## orthorhombic Y2CoNiIn4 in #38
HSE06 hybrid DFT results
unit cell volume (16 atoms): 328.2 Å³

## NaCu7Zn16Al8S32 in I-42m
B3LYP results
unit-cell volume: 2600 Å³
number of atoms in the cell: 128

## CsRbGeSeS2 in C2/m
r2SCAN+rVV10 results
unit cell volume: 794.2 Å³
number of atoms in the cell: 24

## TlNbO3 in Fd-3m
r2SCANh results
volume of the unit cell (Z = 16): 1205 Å³
volume per atom: 15.06 Å³

## CaGa2O4 in Cmcm
r2SCAN+D3(BJ)-ATM results
cell volume: 287.9 Å³
number of atoms in the cell: 28

## orthorhombic YHf2Nb in #25
DFT (PBE) results
conventional cell volume (Z = 1): 92.50 Å³

## tetragonal Zr2AuCu in #123
AM05 results
volume of the conventional unit cell (4 atoms): 72.32 Å³

## orthorhombic BaHfSeS2 in #62
r2SCAN meta-GGA results
volume of the conventional unit cell (Z = 4): 511.8 Å³
volume per atom: 25.59 Å³

## orthorhombic Fe2CoIr3 in #65
r2SCAN meta-GGA results
volume of the unit cell (12 atoms): 157.9 Å³

## tetragonal SrZrO2Br2 in #99
PBE+D3(BJ) results
cell volume V (6 atoms): 121.2 Å³
volume per atom: 20.20 Å³

## InAuO2 in P63/mmc
DFT (PBEsol) results
cell volume (Z = 2): 117.1 Å³
volume per atom: 14.63 Å³

## hexagonal Mg3Pt3CuZn2 in #189
r2SCAN meta-GGA results
unit-cell volume: 133.0 Å³
number of formula units Z: 1
volume per atom: 14.78 Å³